First-principles data

DFT-PBEsol predicts that Co7Mn6 (space group No. 166) (remark: doubtful: the run may have ended in a false, metastable or unconverged electronic or spin state; other calculations of this phase find no net moment) has a net magnetic moment of 20.84 μB/formula unit.

DFT-r2SCAN predicts that Mn4Sc3Ge4 (space group No. 71) has a net magnetic moment of 0.00 μB per formula unit.

DFT-r2SCAN gives Ga3InN4 (space group No. 8) a magnetic moment per formula unit of 0.00 μB.

PBEsol+SOC predicts that SnRh2Cr (space group No. 225) has a magnetic moment per formula unit of 3.86 μB.

DFT-r2SCAN gives Er2CF2 (space group P-3m1) (remark: another spin order may be lower) a net moment of 6.0 μB per formula unit.

DFT-HSE06 gives NaAlO4C (space group No. 174) a magnetic moment per formula unit of 0.00 μB.

r²SCANh gives ScLiS2 (space group No. 141) a net magnetic moment per formula unit of 0.00 μB.

DFT-PBE predicts that YCu2 (space group P6/mmm) has a total spin moment of 0.00 μB per formula unit.